DFT results

## MnPtO4 (Cmmm)
HSE06 results
sizes of the largest moments within atomic spheres (Mn): 2.64 μB

## PdVO₄ (#109)
HSE06 results
sizes of the largest moments within atomic spheres (V): 0.77 μB